First-principles data

MgAg2GeTe4 (space group #1) was studied in r²SCAN, where its unit cell volume (Z = 2) equals 510.8 Å³ and its volume per atom equals 31.93 Å³. Within r2SCAN+rVV10, Zr2N2Se (space group #194) is found to have a unit cell volume (10 atoms) of 152.2 Å³ and a volume per atom of 15.22 Å³. Within r2SCAN+rVV10, Mg(BF4)2 (space group C2/m) is found to have a unit cell volume of 247.1 Å³ and a number of atoms in the cell of 22. Within GGA-PBEsol, RhPd2Ni (space group Pmm2) is found to have a conventional cell volume (Z = 1) of 53.53 Å³ and a volume per atom of 13.38 Å³. CsRb2KH4 (space group #65) was studied in rev-vdW-DF2, where its unit-cell volume equals 404.7 Å³ and its number of formula units Z equals 2. BaPb2SrO4 (space group #123) was studied in SevenNet-l3i5 (machine-learned potential), where its volume of the unit cell equals 152.8 Å³, its number of atoms in the cell equals 8 and its volume per atom equals 19.10 Å³. Fe3CrC2O4F12 (space group #8) was studied in r2SCAN+rVV10, where its cell volume V (44 atoms) equals 554.0 Å³. Within r²SCAN, Y2AsO2 (space group #139) is found to have a cell volume V (10 atoms) of 181.9 Å³. ScVMoO7 (space group #14) was studied in r2SCAN+rVV10, where its cell volume V equals 607.2 Å³ and its number of formula units Z equals 4. KMn3O6 (space group Cmcm) was studied in GGA-PBE, where its volume of the unit cell equals 552.4 Å³ and its number of formula units Z equals 4. fcc Ar (space group Fm-3m) was studied in optB86b-vdW, where its volume of the conventional unit cell equals 147.5 Å³ and its number of atoms in the cell equals 4. V2MnCoAs2 (space group R3m) was studied in PBE+U, where its conventional cell volume (hexagonal axes) equals 254.9 Å³ and its number of atoms in the cell equals 18. Within SevenNet-l3i5 (machine-learned potential), Ti2CoAl3 (space group #166) is found to have a unit cell volume (hexagonal axes) of 265.4 Å³ and a number of formula units Z of 3. Within r2SCAN+rVV10, SrPd (space group #221) is found to have a unit-cell volume of 49.74 Å³ and a number of atoms in the cell of 2. Within HSE, M-YTaO4 (space group C2/c) is found to have a cell volume of 293.2 Å³ and a number of atoms in the cell of 24. Within optPBE-vdW, TaMoAsSb (space group #44) is found to have a conventional cell volume (Z = 2) of 154.0 Å³. C4H12F4O2Se2Sn2 (space group #2) was studied in rVV10, where its cell volume V equals 309.8 Å³ and its number of atoms in the cell equals 26. Within r²SCAN, TiCo2Pt (space group P4/mmm) (remark: doubtful) is found to have a unit cell volume (Z = 1) of 51.68 Å³. Hf2ZrGeSe8 (space group #160) was studied in MACE-MPA-0 (machine-learned potential), where its unit cell volume (hexagonal axes, 36 atoms) equals 796.6 Å³. Within SG4, Rb2Mg2H4ClF (space group #139) is found to have a volume of the conventional unit cell (20 atoms) of 316.9 Å³. Within PET-OMat-S (machine-learned potential), CuAgAl2Se2Te2 (space group #1) is found to have a conventional cell volume (Z = 1) of 212.4 Å³. Within r2SCAN+rVV10, C11H12ClF3N2O2RuS (space group #2) is found to have a cell volume V of 701.6 Å³ and a number of atoms in the cell of 66. Within PET-OMat-S (machine-learned potential), Cr5Fe (space group #65) is found to have a volume of the conventional unit cell of 137.7 Å³, a number of formula units Z of 2 and a volume per atom of 11.48 Å³. Ge2Sn3 (space group #160) was studied in r²SCAN, where its unit cell volume (hexagonal axes) equals 904.2 Å³ and its number of formula units Z equals 6. CaCu2SiP (space group I4mm) was studied in HISS, where its unit cell volume (10 atoms) equals 158.4 Å³ and its volume per atom equals 15.84 Å³. Within PET-OMAD-S (machine-learned potential), Sr2Mg2SiGe (space group Pmma) is found to have a volume of the conventional unit cell of 303.4 Å³ and a number of atoms in the cell of 12. Within r²SCAN, BaCaPd2 (space group #166) is found to have a volume of the unit cell (hexagonal axes) of 334.2 Å³ and a number of formula units Z of 3. CoIr6Al (space group P4/mmm) was studied in PET-OMat-S (machine-learned potential), where its cell volume V equals 111.7 Å³, its number of formula units Z equals 1 and its volume per atom equals 13.97 Å³. Within GGA-PBEsol, Sr2Zn3As2O2 (space group #139) is found to have a cell volume of 307.7 Å³, a number of atoms in the cell of 18 and a volume per atom of 17.09 Å³. Within r²SCAN, hcp scandium (space group #194) is found to have a cell volume of 49.90 Å³ and a number of atoms in the cell of 2. Within GGA-PBE, K2MgH4 (space group #139) is found to have a unit cell volume (14 atoms) of 222.6 Å³. sodium bismuth sulfide (space group #166) was studied in GGA-PBE, where its unit cell volume (hexagonal axes) equals 295.5 Å³ and its number of formula units Z equals 3.